Q: What does HSE06 + SOC give for electrons in the conduction band of zirconium sulfate [Pnma, No. 62]?
A: The thermopower at 300 K for a doping level of 1e+18 cm⁻³ is -671 μV/K, the thermopower at 300 K for a doping level of 1e+19 cm⁻³ is -472 μV/K, the thermopower at 300 K for a doping level of 1e+20 cm⁻³ is -275 μV/K and the thermopower at 300 K for a doping level of 1e+21 cm⁻³ is -88 μV/K.

Q: What does HSE06 + SOC give for holes in SrZnHf2N4 [Cmcm]?
A: The thermopower at 300 K for a doping level of 1e+18 cm⁻³ is 434 μV/K, the thermopower at 300 K for a doping level of 1e+19 cm⁻³ is 245 μV/K, the thermopower at 300 K for a doping level of 1e+20 cm⁻³ is 136 μV/K and the thermopower at 300 K for a doping level of 1e+21 cm⁻³ is 89 μV/K.

Task: estimate the HSE06 + SOC result for electrons in the conduction band of titanite-type TaAlCaO$_5$.
Answer: thermopower at 300 K for a doping level of 1e+18 cm⁻³ -574 μV/K, thermopower at 300 K for a doping level of 1e+19 cm⁻³ -378 μV/K, thermopower at 300 K for a doping level of 1e+20 cm⁻³ -203 μV/K and thermopower at 300 K for a doping level of 1e+21 cm⁻³ -89 μV/K

Task: estimate the r2SCAN + SOC result for electrons in the conduction band of lapieite (NiCuSbS$_3$) (remark: The undoped crystal's own electrons and holes change the coefficient by 10 μV/K or more up to 10¹⁹ per cm³ at 600 K and up to 10²⁰ at 900 K, and the second set's often at heavier doping and lower temperature too. Those values, of which some even have their sign reversed, hang on the gap, and on giving electrons and holes the same relaxation time. r2SCAN usually makes a gap too narrow).
Answer: thermopower at 300 K for a doping level of 1e+18 cm⁻³ -548 μV/K, thermopower at 300 K for a doping level of 1e+19 cm⁻³ -355 μV/K, thermopower at 300 K for a doping level of 1e+20 cm⁻³ -197 μV/K and thermopower at 300 K for a doping level of 1e+21 cm⁻³ -90 μV/K

Task: estimate the r2SCAN + SOC result for mobile holes (h⁺) in CdSe$_2$O$_5$ [C2/c, No. 15].
Answer: thermopower at 300 K for a doping level of 1e+18 cm⁻³ 707 μV/K, thermopower at 300 K for a doping level of 1e+19 cm⁻³ 509 μV/K, thermopower at 300 K for a doping level of 1e+20 cm⁻³ 312 μV/K and thermopower at 300 K for a doping level of 1e+21 cm⁻³ 124 μV/K

Task: estimate the HSE06 + SOC result for electrons in the conduction band of cubic rubidium magnesium fluoride.
Answer: thermopower at 300 K for a doping level of 1e+18 cm⁻³ -396 μV/K, thermopower at 300 K for a doping level of 1e+19 cm⁻³ -206 μV/K and thermopower at 300 K for a doping level of 1e+20 cm⁻³ -65 μV/K

Q: What does HSE06 + SOC give for electrons in Te2Se [R3m]?
A: The thermopower at 300 K for a doping level of 1e+18 cm⁻³ is -276 μV/K, the thermopower at 300 K for a doping level of 1e+19 cm⁻³ is -112 μV/K and the thermopower at 300 K for a doping level of 1e+20 cm⁻³ is -91 μV/K.

Task: estimate the r2SCAN + SOC result for mobile holes (h⁺) in barium hexatitanate [P-1, No. 2].
Answer: thermopower at 300 K for a doping level of 1e+18 cm⁻³ 648 μV/K, thermopower at 300 K for a doping level of 1e+19 cm⁻³ 451 μV/K, thermopower at 300 K for a doping level of 1e+20 cm⁻³ 258 μV/K and thermopower at 300 K for a doping level of 1e+21 cm⁻³ 101 μV/K

Q: What does r2SCAN + SOC give for holes in Bi3ScS6 [R-3] (remark: The undoped crystal's own electrons and holes change the coefficient by 10 μV/K or more up to 10¹⁸ per cm³ at 900 K, and the second set's often at heavier doping and lower temperature too. Those values hang on the gap, and on giving electrons and holes the same relaxation time. r2SCAN usually makes a gap too narrow. HSE06 gives these bands a gap of 1.78 eV)?
A: The thermopower at 300 K for a doping level of 1e+18 cm⁻³ is 683 μV/K, the thermopower at 300 K for a doping level of 1e+19 cm⁻³ is 485 μV/K, the thermopower at 300 K for a doping level of 1e+20 cm⁻³ is 288 μV/K and the thermopower at 300 K for a doping level of 1e+21 cm⁻³ is 97 μV/K.

Q: What does HSE06 + SOC give for electrons in the conduction band of Zn$_4$P$_6$N$_{12}$Se [I-43m, No. 217]?
A: The thermopower at 300 K for a doping level of 1e+18 cm⁻³ is -482 μV/K, the thermopower at 300 K for a doping level of 1e+19 cm⁻³ is -287 μV/K, the thermopower at 300 K for a doping level of 1e+20 cm⁻³ is -114 μV/K and the thermopower at 300 K for a doping level of 1e+21 cm⁻³ is -52 μV/K.

Task: estimate the r2SCAN + SOC result for holes in P2Te2O9 [Cc].
Answer: thermopower at 300 K for a doping level of 1e+18 cm⁻³ 651 μV/K, thermopower at 300 K for a doping level of 1e+19 cm⁻³ 453 μV/K, thermopower at 300 K for a doping level of 1e+20 cm⁻³ 262 μV/K and thermopower at 300 K for a doping level of 1e+21 cm⁻³ 102 μV/K

Q: What does r2SCAN + SOC give for electrons in the conduction band of cubic antiperovskite Sr$_3$PN (remark: The undoped crystal's own electrons and holes change the coefficient by 10 μV/K or more up to 10¹⁸ per cm³ at 900 K, and the second set's often at heavier doping and lower temperature too. Those values hang on the gap, and on giving electrons and holes the same relaxation time. r2SCAN usually makes a gap too narrow. HSE06 gives these bands a gap of 1.29 eV)?
A: The thermopower at 300 K for a doping level of 1e+18 cm⁻³ is -430 μV/K, the thermopower at 300 K for a doping level of 1e+19 cm⁻³ is -237 μV/K, the thermopower at 300 K for a doping level of 1e+20 cm⁻³ is -83 μV/K and the thermopower at 300 K for a doping level of 1e+21 cm⁻³ is -23 μV/K.